Q: What does r2SCAN meta-GGA give for CrZr24W7N48 (Cm)?
A: The conventional cell volume is 1990 Å³, the number of atoms in the cell is 160 and the volume per atom is 12.44 Å³.

Task: estimate the DFT (PBEsol) result for Nb2Co3Rh3 (Fmmm).
Answer: unit-cell volume 415.3 Å³ and number of atoms in the cell 32

Q: What does AM05 give for 2H-CuAlO₂ (P6₃/mmc)?
A: The unit cell volume is 80.04 Å³, the number of formula units Z is 2 and the volume per atom is 10.00 Å³.

Task: estimate the r2SCAN+rVV10 result for Os (P6₃/mmc).
Answer: unit cell volume 27.82 Å³ and number of atoms in the cell 2